Simulation summary

Calculations on BiSc$_{2}$Se$_{3}$Br$_{3}$ (P2$_{1}$/m) with r2SCAN+D4 yield a cell volume V (Z = 2) of 523.6 Å³.

With r2SCAN+rVV10, we obtain for TlHgO (C2/m) a cell volume V (12 atoms) of 276.2 Å³ and a volume per atom of 23.02 Å³.

Calculations on PbSi$_{2}$O$_{6}$ (C2/c) with r2SCAN+rVV10 yield a cell volume V (36 atoms) of 454.0 Å³.

Calculations on antifluorite K2Se (Fm-3m) with PBEsol yield a cell volume V of 436.4 Å³, a number of formula units Z of 4 and a volume per atom of 36.37 Å³.

With vdW-DF-cx, we obtain for GeAs$_{4}$Te$_{7}$ (P-3m1) a cell volume V (12 atoms) of 324.1 Å³.

With mBEEF, we obtain for Sc$_{3}$Pt$_{2}$ (P-3m1) a cell volume V (5 atoms) of 101.3 Å³ and a volume per atom of 20.27 Å³.

Calculations on BaMgAg$_{2}$ (R-3m) with HSE03 yield a cell volume V (hexagonal axes, 12 atoms) of 352.1 Å³ and a volume per atom of 29.34 Å³.

Calculations on Hf$_{2}$TiCN$_{2}$ (Imm2) with r²SCAN yield a cell volume V of 135.0 Å³ and a number of atoms in the cell of 12.

With optPBE-vdW, we obtain for Pb$_{2}$CdO$_{2}$Cl$_{2}$ (C2/m) a cell volume V (Z = 2) of 318.6 Å³.

Calculations on InGa2Te2Se (Cm) with r2SCAN+rVV10 yield a cell volume V (24 atoms) of 734.0 Å³ and a volume per atom of 30.58 Å³.

Calculations on WMo3 (P2/m) with r²SCAN yield a cell volume V of 62.84 Å³, a number of formula units Z of 1 and a volume per atom of 15.71 Å³.

With r2SCANh, we obtain for ZnBe2Te3 (Cc) a cell volume V (24 atoms) of 585.1 Å³.

Calculations on ZrBi (P213) with r²SCAN yield a cell volume V of 196.4 Å³ and a number of atoms in the cell of 8.

Calculations on NiAlSi (F-43m) with r²SCAN yield a cell volume V of 164.2 Å³ and a number of atoms in the cell of 12.

With MACE-MPA-0 (machine-learned potential), we obtain for Ni$_{2}$MgSb (Fm-3m) a cell volume V of 238.1 Å³ and a number of atoms in the cell of 16.

With r²SCAN, we obtain for LiNb$_{2}$Se$_{4}$ (P-3m1) a cell volume V (7 atoms) of 143.7 Å³.

With PET-OMat-S (machine-learned potential), we obtain for Mo$_{4}$IrCoSi$_{2}$ (P-4m2) a cell volume V (Z = 1) of 113.0 Å³.

Calculations on Fe$_{2}$CoNiPd$_{4}$P$_{4}$ (I-42m) with r2SCAN-L yield a cell volume V (Z = 2) of 306.9 Å³.

Calculations on HFeSe$_{2}$ (Cmcm) with PET-OMat-S (machine-learned potential) yield a cell volume V of 267.7 Å³ and a number of formula units Z of 4.

With PET-MAD-S 1.6 (machine-learned potential), we obtain for cubic antiperovskite La$_{3}$AlN a cell volume V of 130.4 Å³ and a number of formula units Z of 1.

With rev-vdW-DF2, we obtain for cubic perovskite CsMgCl$_{3}$ a cell volume V of 133.1 Å³, a number of atoms in the cell of 5 and a volume per atom of 26.61 Å³.

Calculations on Nb$_{8}$Fe$_{2}$PdSb$_{4}$ (I-42m) with r²SCAN yield a cell volume V (Z = 2) of 552.3 Å³.

Calculations on CrFe$_{5}$Al$_{6}$ (Cmmm) with r²SCAN yield a cell volume V (24 atoms) of 312.5 Å³.

With PBEsol, we obtain for Ra$_{2}$AuPb (Fm-3m) a cell volume V (16 atoms) of 584.5 Å³.

Calculations on Sc$_{5}$Ge$_{3}$ (P6$_{3}$/mcm) with MACE-MPA-0 (machine-learned potential) yield a cell volume V of 325.1 Å³, a number of atoms in the cell of 16 and a volume per atom of 20.32 Å³.

Calculations on α-LiBO$_{2}$ with CHGNet 0.3.0 (machine-learned potential) yield a cell volume V of 158.9 Å³ and a number of atoms in the cell of 16.

With r²SCAN, we obtain for DyRhPd$_{6}$ (Fm-3m) a cell volume V of 503.4 Å³ and a number of formula units Z of 4.

With rev-vdW-DF2, we obtain for Zr$_{2}$NiPdBi$_{2}$ (Pmm2) a cell volume V of 139.1 Å³ and a number of formula units Z of 1.

With PET-MAD-S 1.6 (machine-learned potential), we obtain for BaScAs (P4/nmm) a cell volume V (6 atoms) of 197.4 Å³ and a volume per atom of 32.90 Å³.

With r²SCAN, we obtain for HfTaNbC3 (Imm2) a cell volume V of 138.7 Å³, a number of atoms in the cell of 12 and a volume per atom of 11.56 Å³.

Calculations on NbRu$_{2}$IrO$_{8}$ (Cmm2) with LDA yield a cell volume V (Z = 2) of 253.5 Å³.

With PBEsol, we obtain for In2Ga2S3Se (Pm) a cell volume V (8 atoms) of 174.6 Å³.